Calculations on rhombohedral Ru2RhNi2Ga5 (R-3m) with r²SCAN yield a reflectance at 589 nm of 48.60 %, a refractive index at 589 nm of 2.672, an extinction coefficient at 589 nm of 2.704, a refractive index at 193 nm of 2.458 and an extinction coefficient at 193 nm of 2.211.
With AM05, we obtain for tetragonal Zr2Ag5 (I4/mmm) a reflectance at 589 nm of 64.37 %, a refractive index at 589 nm of 2.378, an extinction coefficient at 589 nm of 3.910, a refractive index at 193 nm of 1.067 and an extinction coefficient at 193 nm of 1.600.
Calculations on stannite Cu2HgSnSe4 (I-42m) ((001)-plane biaxial strain: -1%) with GGA-PBEsol yield a reflectance at 589 nm of 32.16 %, a refractive index at 589 nm of 3.000, an extinction coefficient at 589 nm of 1.300, a refractive index at 193 nm of 1.821 and an extinction coefficient at 193 nm of 1.962.
Calculations on NiRu7 (P-6m2) (-0.5% biaxial strain in the (10-10) plane) with GGA-PBEsol yield a reflectance at 589 nm of 70.58 %, a refractive index at 589 nm of 4.867, an extinction coefficient at 589 nm of 5.636, a refractive index at 193 nm of 0.748 and an extinction coefficient at 193 nm of 2.676.